Calculations on a sheet of SrH2S2 (bilayer, 0° twist, H atop Sr) with rVV10 yield an interlayer binding energy Eb of the two sheets of 0.188 J m⁻².
Calculations on a sheet of Ag2BrI (two layers, turned 180°, I over a hollow) with LDA yield an interlayer binding energy Eb of the two sheets of 0.169 J m⁻².
Calculations on a sheet of CaMgSbI (bilayer, 0° twist, I atop Sb) with PET-OMat-S+D3(BJ) (machine-learned potential) yield an interlayer binding energy Eb of the two sheets of 0.207 J m⁻².